When PdTiF6 (R-3) is calculated with r2SCAN, the energy of formation is -2.83 eV per atom.
We ran r2SCAN with spin–orbit coupling on electron transport in Zn<sub>6</sub>VO<sub>4</sub>(PO<sub>4</sub>)<sub>3</sub> (P1) (remark: The electrons are so heavy that they may hop rather than move in bands, which the calculation assumes) and found that its Seebeck coefficient at 300 K (doping 1e+18 per cm³) is -730 μV/K, its Seebeck coefficient at 300 K (doping 1e+19 per cm³) is -532 μV/K, its Seebeck coefficient at 300 K (doping 1e+20 per cm³) is -333 μV/K and its Seebeck coefficient at 300 K (doping 1e+21 per cm³) is -128 μV/K.
When Sr<sub>3</sub>CoInO<sub>6</sub> (R-3c) is calculated with r2SCAN+U, the hole Frohlich coupling is 4.21, the hole polaron binding is 251 meV and the mean longitudinal polar phonon is 56 meV.
When V<sub>6</sub>Mo (R-3) is calculated with PBEsol, the elastic constant C33 is 277.0 GPa, the elastic constant C44 is 70.61 GPa, the Poisson's ratio (Hill average) is 0.386, the longitudinal speed of sound in a polycrystal is 6.233 km/s, the transverse speed of sound in a polycrystal is 2.690 km/s and the elastic Debye temperature is 382.2 K.
When calcium chloride (Fm-3m) is calculated with PBEsol (remark: doubtful: two programs disagree under PBEsol), the mean linear thermal expansion coefficient at 300 K is 25.85 10⁻⁶/K. In the lab, CaCl2 (Pnnm) shows a linear thermal expansion coefficient of 22.3 10⁻⁶/K (300 to 463 K).
When the (01-12) surface of Ni3(O2)4 (R-3) (ending in half a plane of NiO2 over O) is calculated with r2SCAN, the outer atoms move out from slab middle (O) is -0.07 Å and the outer atoms move out from slab middle (Ni) is -0.73 Å.
When KCd<sub>2</sub>InSe<sub>4</sub> (I-42m) is calculated with sX-LDA, the volume is 30.0 Å³ per atom.
We ran vdW-DF3-opt2 on GeTe2 (Pbcn) and found that its lowest optical phonon at the zone centre (negative if imaginary) is 15.36 cm⁻¹.
We ran r2SCAN on calcium hexaaluminate (P6<sub>3</sub>mc) and found that its energy above hull is 2 meV/atom, its cohesive energy is 6.41 eV/atom and its density is 3.79 g/cm³. As measured, CaAl12O19 (hibonite, P63/mmc) has a density of 3.69 g/cm³.
We ran r2SCAN on Ba<sub>2</sub>Mg(NH<sub>2</sub>)<sub>6</sub> (R-3) and found that its net moment is 0.00 μB per atom.
We ran r2SCAN on Cs<sub>4</sub>AmO<sub>5</sub> (I4) and found that its sizes of spin moments (with spin-orbit coupling, Am) is 2.76 μB.
When KLa<sub>2</sub>CuS<sub>4</sub> (Cmcm) is calculated with r2SCAN+rVV10, the shear modulus is 26.1 GPa, the Young's modulus is 66.8 GPa, the Poisson ratio is 0.28, the density is 4.14 g/cm³, the hydrostatic bulk modulus is 50.5 GPa and the universal anisotropy index is 0.41.
When AgNiPd<sub>2</sub>O<sub>6</sub> (C2/m) is calculated with r2SCAN+U, the bulk over shear modulus is 3.14, the longitudinal sound speed is 4.32 km/s, the transverse sound speed is 2.04 km/s, the mean sound speed is 2.30 km/s, the Debye temperature is 290 K and the minimum lattice thermal conductivity is 0.84 W/(m K).
When amorphous Ge<sub>0.381</sub>Sb<sub>0.0952</sub>Te<sub>0.5238</sub> is calculated with r2SCAN+rVV10 (remark: a learned potential made the glass), the density is 5.60 g/cm³.
When the In<sub>0.375</sub>Al<sub>0.625</sub>As/AlAs<sub>0.4375</sub>Sb<sub>0.5625</sub> heterojunction, coherently strained to (001)-oriented AlAs<sub>0.4375</sub>Sb<sub>0.5625</sub> is calculated with HSE06 with spin–orbit coupling, the electron barrier from the first layer into the second is 0.277 eV, the hole barrier from the first layer into the second is -0.247 eV, the theoretical first layer's gap is 1.486 eV and the theoretical second layer's gap is 1.515 eV.
When K<sub>2</sub>HfGe<sub>2</sub>O<sub>7</sub> (C2/c) is calculated with r2SCAN, the quadrupole coupling size (Hf) is 636 MHz, the highest NQR line (Hf) is 122 MHz, the field gradient Vzz (Ge) is 6.91 ×10²¹ V/m², the field gradient's asymmetry (Ge) is 0.32, the quadrupole coupling size (Ge) is 32.8 MHz and the highest NQR line (Ge) is 5.41 MHz.